Calculated properties

[DFT (PBEsol)] Fe7Mn in Im-3m: magnetization M = 1.96 Bohr magnetons per atom
[r2SCAN+U] NaBaCe2(CO3)4F in P63/mmc: magnetization M = 0.10 Bohr magnetons per atom
[HSE06 hybrid DFT] FeCoNi6 in Cmcm, -0.5% biaxial strain in the (010) plane: magnetization M = 1.19 Bohr magnetons per atom
[r2SCAN meta-GGA] MnAu4Zn3 in I4/mmm: magnetization M = 0.54 Bohr magnetons per atom
[DFT-LDA] TiMnO3 in R3c (remark: not the ground state): magnetization M = 1.00 Bohr magnetons per atom
[optB86b-vdW] InSiSe3 in P-31m: magnetization M = 0.00 Bohr magnetons per atom
[r2SCAN meta-GGA] rocksalt rubidium iodide in Fm-3m: magnetization M = 0.00 Bohr magnetons per atom
[r2SCAN meta-GGA] SnAs2 in Pnnm: magnetization M = 0.00 Bohr magnetons per atom
[r2SCAN meta-GGA] Rb3K2PuO6 in C2/m: magnetization M = 0.08 Bohr magnetons per atom
[r2SCAN+rVV10] Pt4Ge3Sb2Te3 in R3: magnetization M = 0.00 Bohr magnetons per atom
[TPSS] ZrTaCrC in P-6m2: magnetization M = 0.26 Bohr magnetons per atom
[r2SCAN meta-GGA] Fe3Pd2 in P4/mmm: magnetization M = 1.96 Bohr magnetons per atom
[r2SCAN meta-GGA] Sc6Ni2Ag in Immm: magnetization M = 0.00 Bohr magnetons per atom
[N12] SmCoGe in P4/nmm: magnetization M = 1.99 Bohr magnetons per atom
[r2SCAN meta-GGA] Na2HgO2 in I4/mmm: magnetization M = 0.00 Bohr magnetons per atom
[r2SCAN meta-GGA] FePt4Zn3 in Pmma: magnetization M = 0.47 Bohr magnetons per atom